r²SCAN+U+rVV10 run on rhombohedral CsNaV2Cl8 [No. 148] finished: magnetic moment = 0.3 μB per atom
r²SCAN+rVV10 run on La3Al2O7 [I4/mmm], Sn substituting for Al, 1 in 8 finished: density of states within about 0.4 eV of the Fermi level = 0.131 states/eV per atom
r²SCAN+rVV10 run on monoclinic Na3Y2ScTe6 [No. 12] finished: volume = 30 Å³ per atom
r²SCAN run on orthorhombic La3Mg4Ni4 [No. 71] finished: mean Bader basin volume (La) = 24.1 Å³, mean Bader basin volume (Mg) = 8.3 Å³, mean Bader basin volume (Ni) = 31.4 Å³